Calculated properties

With DFT (r2SCAN), we obtain for ordered Hf0.75Ti0.25Zn2 in P3m1, no. 156 a Hf 5d orbital occupancy per atom of 3.6, an occupied Hf 5d band centre relative to EF of -1.82 eV, a Ti 3d orbital occupancy per atom of 3.1, an occupied Ti 3d band centre relative to EF of -1.14 eV, a Zn 3d orbital occupancy per atom of 9.9 and an occupied Zn 3d band centre relative to EF of -7.44 eV.

Calculations on intermetallic MoCr7 in R-3m, no. 166 with DFT (r2SCAN) yield a Mo 4d orbital occupancy per atom of 5.3, an occupied Mo 4d band centre relative to EF of -2.89 eV, a Cr 3d orbital occupancy per atom of 5.0 and an occupied Cr 3d band centre relative to EF of -2.55 eV.

Calculations on the copper zinc telluride CuZnTe2 in I-42d, no. 122 with r²SCAN+rVV10 yield a Cu 3d orbital occupancy per atom of 9.7, an occupied Cu 3d band centre relative to EF of -2.53 eV, a Zn 3d orbital occupancy per atom of 10, an occupied Zn 3d band centre relative to EF of -6.95 eV, a Te 5s orbital occupancy per atom of 1.9 and an occupied Te 5s band centre relative to EF of -11.24 eV.

With DFT (r2SCAN), we obtain for the vanadium rhodium arsenide VRhAs in P-62m, no. 189 a V 3d orbital occupancy per atom of 3.9, an occupied V 3d band centre relative to EF of -1.65 eV, a Rh 4d orbital occupancy per atom of 8.3, an occupied Rh 4d band centre relative to EF of -3.18 eV, an As 4s orbital occupancy per atom of 1.5 and an occupied As 4s band centre relative to EF of -12.64 eV.